* Mg₃Si₄O₁₀(OH)₂ (space group P1̄), at 300 K: r2SCAN+rVV10 κ_lat (grain size 100 nm) 11 W m-1 K-1, isochoric heat capacity per unit volume 2.39 MJ/(m³ K)